Calculated properties

Calculations on monoclinic Rb3CePm2Se6 (C2/m) with r2SCAN+rVV10 (remark: 4f levels left out) yield an energy above hull of 0.0 meV/atom, a density of 5.00 g/cm³ and a net moment without the 4f moments of Pm of 1 μB per formula unit. Calculations on KCoTeO6 (P312) with r2SCAN+U yield an energy above hull of 103 meV/atom, a density of 4.06 g/cm³ and a formation energy with spin-orbit coupling of -1.121 eV/atom. Calculations on C14H15N5O (P-1) with r2SCAN+rVV10 yield an energy above hull of 234 meV/atom, a cohesive energy of 4.90 eV/atom and a density of 1.47 g/cm³. With r²SCAN, we obtain for Li3U3S8 (R-3m) an energy above hull of 24 meV/atom, a cohesive energy of 4.86 eV/atom, a density of 4.88 g/cm³ and a formation energy with spin-orbit coupling of -1.680 eV/atom. Calculations on orthorhombic C5H7BrO2 (P2_12_12_1) with r2SCAN+rVV10 yield an energy above hull of 239 meV/atom, a cohesive energy of 4.44 eV/atom and a density of 2.04 g/cm³. With r²SCAN, we obtain for tetragonal PbAu2S4 (I4_1/a) an energy above hull of 12 meV/atom, a cohesive energy of 3.32 eV/atom, a density of 7.73 g/cm³ and a formation energy with spin-orbit coupling of -0.228 eV/atom. With r2SCAN+U, we obtain for orthorhombic MgNiTiO(PO4)2 (Pnma) an energy above hull of 37 meV/atom and a density of 3.44 g/cm³. Calculations on orthorhombic K2EuI4 (Pbam) with r2SCAN+rVV10 yield an energy above hull of 3 meV/atom, a cohesive energy of 3.20 eV/atom, a density of 4.03 g/cm³ and a formation energy with spin-orbit coupling of -1.746 eV/atom.